{"formula": "Pb15TiO17", "sg": "Pmm2", "case": "neutral Pb vacancy, site 2h at 0.5 0.44 0.5, Pb-rich", "xc": "r2SCAN+rVV10", "E_f (unrelaxed) [eV]": 5.71, "ΔM_net [μB]": 0.0}
{"formula": "3R-MoSe2", "sg": "R3m", "case": "neutral Se vacancy, site 3a at 0 0 0.25, Se-rich", "xc": "r2SCAN+rVV10", "E_f (unrelaxed) [eV]": 3.25, "ΔM_net [μB]": 0.0}
{"formula": "La4FeSb2S10", "sg": "Pbcm", "case": "neutral V_Fe, in the iron-rich limit", "xc": "r²SCAN", "E_f (unrelaxed) [eV]": 1.12, "ΔM_net [μB]": 4}
{"formula": "Co2Al5", "sg": "P6_3/mmc", "case": "neutral V_Co, 2c position, (x, y, z) = (1/3, 2/3, 0.25), cobalt-rich regime", "xc": "r²SCAN", "E_f (unrelaxed) [eV]": 1.60, "ΔM_net [μB]": 0.0}